Computed values

formula & symmetry & case & method & remark & result & expt. \\
\hline
Ca3HfRh4 & P4/mmm, #123 & - & r2SCAN & - & permittivity at 633 nm (ε1) -6.7; permittivity at 633 nm (ε2) 9.9 & - \\
HfNi5Si & P4/mmm, #123 & - & r2SCAN & - & mean Bader charge (Hf) 1.60 e; mean Bader charge (Ni) -0.43 e; mean Bader charge (Si) 0.57 e & - \\
zircon-type ZrSiO4 & - & vacancy-vacancy pair (VO–VSi) & r2SCAN & the host may rearrange around v_O–v_Si(+1); v_O–v_Si can rearrange into a lower defect & metastable transition level above valence band (+1/0) 1.72 eV & - \\
NdPd2Si & Pnma, #62 & - & r2SCAN & - & superconducting temperature at other mu star without 4f moments (0.10) 1.1 K; superconducting temperature at other mu star without 4f moments (0.16) 0.29 K & - \\
PtAs & P-3m1, #164 & - & r2SCAN & - & density of states within about 0.4 eV of the Fermi level 0.390 states/eV per atom & - \\
CuIn5S8 & C2 & - & r2SCAN & - & shear modulus 18.1 GPa; Young's modulus 46.4 GPa; Poisson ratio 0.28; density 4.26 g/cm³; hydrostatic bulk modulus 35.4 GPa; universal anisotropy index 1.4 & Cu0.5In2.5S4 (alloy, spinel, Fd-3m): density = 4.85 g/cm³ (X-ray density) \\
Ca2AuGe & P2_1/m, #11 & - & r2SCAN & - & nearest neighbours (Au–Ge) 2.70 Å; nearest neighbours (Ca–Au) 3.05 Å; nearest neighbours (Ca–Ge) 3.06 Å & - \\
Ni4PdCu7 & P-1, #2 & - & r2SCAN & - & volume 11.4 Å³/atom & - \\
K2TlAlO4 & I-4, #82 & - & r2SCAN & - & computed band gap 2.33 eV & - \\
ordered BeSn0.5Ge0.5As2 & I-4, #82 & - & r2SCAN & - & bulk modulus 72 GPa & - \\
Cu2HfTe3 & P2_1/m, #11 & - & r²SCAN+rVV10 & - & energy of formation -0.53 eV/atom & - \\
SrFeOSe & Pnma, #62 & - & r2SCAN & - & energy of formation -1.83 eV/atom & - \\
Cu2MgO4 & I4_1/a, #88 & copper vacancy (VCu) & r²SCAN with HSE06 band edges & further charges may be stable & zero phonon line (hole capture at charge +1) 1.27 eV & - \\
SrMg3SnN4 & Cm, #8 & - & HSE06 & - & computed least direct gap 2.05 eV; computed band gap with spin-orbit coupling 2.03 eV; computed least direct gap with spin-orbit coupling 2.05 eV & - \\
KMgP(101) slab & P4/nmm, #129 & outermost layer K, subsurface Mg, from the bulk band edges & HSE06 & - & surface electron affinity 0.54 eV & - \\
Pb4Hg3S6Se & R3m & - & PBEsol & - & hole mass (harmonic mean over directions) 0.776 m_e & - \\
ordered Hg0.25Mg0.75Se0.25Te0.75 & P3m1, #156 & - & LDA & - & lowest optical phonon at the zone centre (negative if imaginary) 20.05 cm⁻¹ & - \\
Sc4GeAsS2 & P2/m, #10 & - & r2SCAN & - & quadrupole coupling size (As) 4.11 MHz; highest NQR line (As) 2.05 MHz & - \\
Ca2Pt4AlGe3 & P-4m2, #115 & - & r2SCAN & - & electrons per atom (filled shells, Ge 4p) 3.1; band centre from the Fermi level (filled shells, Ge 4p) -3.97 eV & - \\
NbRhB3 & Cmcm, #63 & - & r2SCAN & - & interband ε2 (3 eV) 17; interband ε2 (5 eV) 9.7 & - \\
Bi-2223 (Sr2Ca2Bi2Cu3O10) & - & - & r²SCAN+U & - & largest spin moment within a sphere 0.52 μB & - \\
Cs2LiIr(CN)6 & Fm-3m, #225 & - & r2SCAN & - & bulk modulus 28 GPa & - \\
La2Pt6SiB & I4mm, #107 & - & r2SCAN & - & colour CIELAB (L*) 78; colour CIELAB (a*) 6; colour CIELAB (b*) 2; colour CIELAB (C*) 6 & - \\
MoFeAl2 & P4/mmm, #123 & - & r2SCAN & - & largest spin moment within a sphere 2.25 μB & - \\